DFT results

KScCd2F8 in Cm by PBE => volume of the unit cell (Z = 2) 467.6 Å³
MgB2C2 in Pbcn by r2SCAN => volume of the unit cell (20 atoms) 189.4 Å³, volume per atom 9.470 Å³
PuOs<sub>2</sub>Sn<sub>2</sub> in I4/mmm, tetragonal by HSE06 (remark: doubtful: it relaxed to a cell whose proportions differ from the given one's by over 8%) => volume of the unit cell 216.3 Å³, number of atoms in the cell 10
Mo<sub>4</sub>Cr<sub>2</sub>Zn<sub>3</sub>C<sub>3</sub> in C2/c, monoclinic by r2SCAN => volume of the unit cell (Z = 4) 606.7 Å³, volume per atom 12.64 Å³
Hf<sub>4</sub>Ru<sub>12</sub>C<sub>3</sub> in P4/mmm, tetragonal by r2SCAN => volume of the unit cell (19 atoms) 261.2 Å³, volume per atom 13.75 Å³
W<sub>4</sub>V<sub>2</sub>CN<sub>5</sub> in P3m1, trigonal by PBEsol => volume of the unit cell 114.1 Å³, number of atoms in the cell 12
KNa<sub>5</sub>(PO<sub>4</sub>)<sub>2</sub> in P2<sub>1</sub>, monoclinic by r2SCAN => volume of the unit cell 450.2 Å³, number of formula units Z 2, volume per atom 14.07 Å³
MoV<sub>3</sub>Se<sub>8</sub> in C2/m, monoclinic by PET-OMat-S (machine-learned potential) => volume of the unit cell 466.5 Å³, number of formula units Z 2
thallium niobate (TlNbO<sub>3</sub>) in R3m, rhombohedral by r²SCAN+D3(BJ) => volume of the unit cell (hexagonal axes) 205.1 Å³, number of formula units Z 3, volume per atom 13.68 Å³
W<sub>2</sub>MnNi<sub>3</sub>Ga<sub>2</sub> in Pn-3m, cubic by PBE => volume of the unit cell (16 atoms) 207.2 Å³
Al<sub>2</sub>InB<sub>3</sub>P<sub>3</sub>Sb<sub>3</sub> in P31m, trigonal by PBEsol+D3 => volume of the unit cell 239.3 Å³, number of atoms in the cell 12, volume per atom 19.94 Å³
PdNiSi<sub>2</sub> in P2<sub>1</sub>/m, monoclinic by MACE-MPA-0 (machine-learned potential) => volume of the unit cell 107.1 Å³, number of atoms in the cell 8, volume per atom 13.39 Å³
inverse Heusler Fe<sub>2</sub>CoSi in F-43m, cubic by revPBE => volume of the unit cell (16 atoms) 178.9 Å³
PbSb2O6-type strontium metaantimonate by MACE-MPA-0 (machine-learned potential) => volume of the unit cell 135.4 Å³, number of formula units Z 1, volume per atom 15.04 Å³
Pd<sub>2</sub>Pt<sub>2</sub>Cd<sub>8</sub>Mg<sub>3</sub>Zn in Fmm2, orthorhombic by PBE => volume of the unit cell (64 atoms) 1190 Å³
Rb<sub>2</sub>Cd<sub>2</sub>AsBi in P4mm, tetragonal by TPSSh => volume of the unit cell (Z = 1) 199.2 Å³